First-principles data

ZrAsS [Immm] was studied in r2SCAN+rVV10, where its net magnetic moment per formula unit equals 0.00 μB.
KTcO₄ (potassium pertechnetate) [Pnma] was studied in DFT-r2SCAN, where its magnetic moment equals 0.00 μB per formula unit.
Within DFT-r2SCAN, BaSrZrNbO₆ [P-3] is found to have a magnetic moment of 0.00 μB per formula unit.
Within DFT-PBEsol, MoFe₂Al [Fm-3m] (remark: not the ground state) is found to have a magnetic moment of 0.78 μB per formula unit.